Computed values

ScCoCu in Imma was studied in DFT (r2SCAN), where its total magnetic moment per atom equals 0.29 μ_B/atom.

Ta8Sn in R-3 was studied in DFT (r2SCAN), where its total magnetic moment per atom equals 0.00 μ_B/atom.

Within r²SCAN+rVV10, NH4NiWSe4 in P1 is found to have a total magnetic moment per atom of 0.00 μ_B/atom.

Within r²SCAN+rVV10, the (010) surface of FeBi2HfO6 in P21/c (9.0 Å thick) is found to have a total magnetic moment per atom of 0.40 μ_B/atom.

Within r²SCAN+U, Bi2CoSbO8 in Cmmm is found to have a total magnetic moment per atom of 0.00 μ_B/atom.

Within DFT (r2SCAN), Y2Sc3In4 in Pnma is found to have a total magnetic moment per atom of 0.00 μ_B/atom.

Within DFT (r2SCAN), V2MnH6 in I4/mmm is found to have a total magnetic moment per atom of 0.00 μ_B/atom.

Within r²SCAN+U, InCrF5 in Immm is found to have a total magnetic moment per atom of 0.00 μ_B/atom.

Within r²SCAN+rVV10, BaLa2O4 in P63mc is found to have a total magnetic moment per atom of 0.00 μ_B/atom.

Within hybrid DFT (HSE06), AgHg2AlS4 in I-42m is found to have a total magnetic moment per atom of 0.00 μ_B/atom.

KTi9NbGa26O5 in I4mm was studied in DFT (r2SCAN), where its total magnetic moment per atom equals 0.00 μ_B/atom.

LaAc2V2N6 in C2/m was studied in DFT (r2SCAN), where its total magnetic moment per atom equals 0.00 μ_B/atom.

Within r²SCAN+U, CsCo2PuCl8 in R32 is found to have a total magnetic moment per atom of 0.08 μ_B/atom.

Within r²SCAN+rVV10, CsHf20C16Sb8 in P-3m1 is found to have a total magnetic moment per atom of 0.00 μ_B/atom.

K2Fe2(SO4)3 in P212121 was studied in r²SCAN+U, where its total magnetic moment per atom equals 0.00 μ_B/atom.

Sr6YMn(BO3)6 in P-1 was studied in r²SCAN+U (remark: the magnetic order is undecided), where its total magnetic moment per atom equals 0.12 μ_B/atom.

Within r²SCAN+U, titanite-type MnSi2O5 is found to have a total magnetic moment per atom of 0.00 μ_B/atom.

CuBrCl in Cm was studied in r²SCAN+rVV10, where its total magnetic moment per atom equals 0.00 μ_B/atom.

CdMnSe2 in Cm (-0.8% biaxial strain in the (001) plane) was studied in DFT (PBEsol), where its total magnetic moment per atom equals 0.00 μ_B/atom.

Within DFT (r2SCAN), La2Pa2O7 in Fd-3m is found to have a total magnetic moment per atom of 0.00 μ_B/atom.

Within DFT (PBEsol), BaRhSiO6 in P312 is found to have a total magnetic moment per atom of 0.13 μ_B/atom.

Within AM05, Co2PdNi9 in P4/mmm is found to have a total magnetic moment per atom of 0.80 μ_B/atom.

Within PBE+U, Co2IrMoO8 in C2/m is found to have a total magnetic moment per atom of 0.17 μ_B/atom.

The (001) surface of Co5Ni2 in C2/m (16.2 Å thick) was studied in r²SCAN+rVV10, where its total magnetic moment per atom equals 1.54 μ_B/atom.

Within DFT (r2SCAN), the (10-10) surface of Ca3MnGa3Ge2 in P-62m (6.0 Å thick) is found to have a total magnetic moment per atom of 0.44 μ_B/atom.

VCo3 in I4/mmm was studied in DFT (r2SCAN) (remark: doubtful), where its total magnetic moment per atom equals 0.72 μ_B/atom.

The (110) surface of MnCo2Ga8 in Cmmm (12.8 Å thick) was studied in DFT (PBEsol), where its total magnetic moment per atom equals 0.18 μ_B/atom.

Rb3FeH6 in Fm-3m was studied in hybrid DFT (HSE06), where its total magnetic moment per atom equals 0.10 μ_B/atom.

CsBa2GeO4F in I4/mcm was studied in DFT (r2SCAN), where its total magnetic moment per atom equals 0.00 μ_B/atom.

Within DFT (r2SCAN), magnesium indate (MgIn2O4) in R3m is found to have a total magnetic moment per atom of 0.00 μ_B/atom.

Within DFT (r2SCAN), Mg2InSbN4 in Pc is found to have a total magnetic moment per atom of 0.00 μ_B/atom.

Within DFT (PBEsol), manganese distannide (MnSn2) in P4/mmm (remark: not the ground state) is found to have a total magnetic moment per atom of 1.01 μ_B/atom.